Calculations on orthorhombic SmYbS3 (space group Cmcm) with r2SCAN yield a net magnetisation (Sm-4f moments not included) of 0.00 μB per formula unit.